DFT results

With anisotropic Eliashberg theory in r²SCAN, we obtain for orthorhombic OsLu3 (space group #62) an anisotropic Eliashberg Tc (r2SCAN) of 0.0 K.